DFT results

Ca3CuAl3Sn2 (P-62m) / r2SCAN / electric field gradient Vzz at Ca: -0.96 ×10²¹ V/m² / asymmetry parameter η of the Ca EFG tensor: 0.52 / Ca quadrupolar coupling magnitude: 0.947 MHz / position of the highest-frequency peak in the calcium NQR spectrum: 0.197 MHz / electric field gradient Vzz at Cu: 1.01 ×10²¹ V/m² / asymmetry parameter η of the Cu EFG tensor: 0.00
Cs4AuI2Br (P2/m) / r2SCAN / non-SOC r2SCAN band gap: 3.75 eV
KOs(PO4)2 (R-3) / r2SCAN / ⟨μ_spin(Os)⟩ including induced moments: 3 μB
Mg(HSeO3)2 (P21/c), electrons as charge carriers / HSE06 + SOC / 900 K Seebeck coefficient when doped to 1e+18 carriers per cubic centimeter: -732 μV/K / 900 K Seebeck coefficient when doped to 1e+19 carriers per cubic centimeter: -534 μV/K / 900 K Seebeck coefficient when doped to 1e+20 carriers per cubic centimeter: -338 μV/K / 900 K Seebeck coefficient when doped to 1e+21 carriers per cubic centimeter: -156 μV/K